With r²SCAN+rVV10, we obtain for non-crystalline TiO2-HfO2-Al2O3 (molar ratio 43.8:37.9:18.3) (remark: a learned potential made the glass; this method failed its lab check; its conductivities tend to be low) an Allen-Feldman thermal conductivity at 300 K of 0.970 W/(m·K) and a thermal diffusivity at 300 K of 0.379 mm²/s.

With r²SCAN, we obtain for Ca2Zn12Al5 (R-3m) a reflectance at a wavelength of 450 nm of 76 %, a reflectance at a wavelength of 550 nm of 75 %, a reflectance at a wavelength of 633 nm of 74 % and a reflectance at a wavelength of 650 nm of 74 %.

With r²SCAN, we obtain for Al5AuNi4 (P4/mmm) an ε′(633 nm) of -0.09 and an imaginary part of the dielectric constant at a wavelength of 633 nm of 17.

Calculations on a neutral K vacancy in K2Mn2C12O12·2H2O (P21/c) (K-rich) with r²SCAN+rVV10 yield an unrelaxed defect formation energy of 4.31 eV.

With r²SCAN, we obtain for the O_{As}–B_{Ga} pair in zinc-blende AsGa (remark: B_Ga–O_As(-3) has rearranged away from the named sites) an ε(-/3-) − E_v of 0.87 eV.

With r²SCAN+rVV10, we obtain for InTh4Te3 (Im-3m) a density of 10.32 g cm⁻³, a formation energy ΔE_cp relative to the most competing phases of 98 meV/atom, a cohesive energy E_c of 5.36 eV/atom and a density of states at the Fermi energy of 0.63 per eV per atom.

With r²SCAN+rVV10 shifted to the HSE06 gap, we obtain for BaS3U (Imma) a calculated absorption onset relative to the band gap of 0.23 eV, an absorption threshold for vertical transitions at α = 10 μm⁻¹ of 2.51 eV, an absorption coefficient at 589 nm from direct transitions of 0.00 per μm and a η_max of an ideal 0.5 μm thick solar cell (direct transitions only) of 14.6 %.

With r²SCAN+SOC, we obtain for Al5InSb6 (Pm) a calculated largest energy gap near the Fermi level of 1.148 eV and a calculated ε(lowest unoccupied) − ε(highest occupied) of 1.148 eV.